DFT results

Calculations on MoP2 (Fd-3m) with PET-MAD-S 1.6 (machine-learned potential) yield a unit-cell volume of 1122 Å³ and a number of atoms in the cell of 24.
With HSE12s+SOC, we obtain for TeO3 (Pnma) a unit cell volume of 184.6 Å³ and a number of formula units Z of 4.
With DFT-HSE06, we obtain for In4BP5 (R3m) a volume of the conventional unit cell (hexagonal axes, Z = 3) of 687.3 Å³.
With MS-PBEl, we obtain for C40 NbSi2 a unit-cell volume of 130.9 Å³ and a number of formula units Z of 3.
With MACE-MPA-0+D3(BJ) (machine-learned potential), we obtain for Ga3Te2Se (Cm) a cell volume V of 663.3 Å³ and a number of atoms in the cell of 24.
With MACE-MPA-0 (machine-learned potential), we obtain for CaRuCuSi2 (I-4m2) a unit cell volume of 166.5 Å³ and a number of atoms in the cell of 10.
Calculations on β-brass (CuZn) with DFT-r2SCAN yield a unit cell volume (Z = 1) of 24.86 Å³ and a volume per atom of 12.43 Å³.
With PET-OMAD-S (machine-learned potential), we obtain for Pd4Ge (P4/nbm) a unit-cell volume (10 atoms) of 152.7 Å³ and a volume per atom of 15.27 Å³.
Calculations on Sc2CO (P-6m2) with MACE-MPA-0 (machine-learned potential) yield a volume of the conventional unit cell of 55.12 Å³ and a number of formula units Z of 1.
Calculations on Y5HfAl3Si6 (Imm2) with DFT-r2SCAN yield a conventional cell volume (30 atoms) of 589.8 Å³.
Calculations on Cs2PdCl6 (Fm-3m) with MACE-MPA-0 (machine-learned potential) yield a cell volume V (36 atoms) of 1213 Å³.
With DFT-PBEsol, we obtain for FeMnSSe (R3m) a conventional cell volume (hexagonal axes) of 172.5 Å³ and a number of formula units Z of 3.
With DFT (LDA), we obtain for Pt2B (P4/mmm) a cell volume of 37.92 Å³, a number of formula units Z of 1 and a volume per atom of 12.64 Å³.
Calculations on Pb3ZrHfSnO9 (Pm) with DFT-PBEsol yield a cell volume (Z = 1) of 211.7 Å³.
Calculations on Bi4As2S3 (P4/mmm) with r2SCAN+rVV10 yield a conventional cell volume (Z = 1) of 232.1 Å³ and a volume per atom of 25.79 Å³.
Calculations on delta′-NbN (P63/mmc) with PET-OMAD-S (machine-learned potential) yield a unit cell volume of 41.80 Å³, a number of atoms in the cell of 4 and a volume per atom of 10.45 Å³.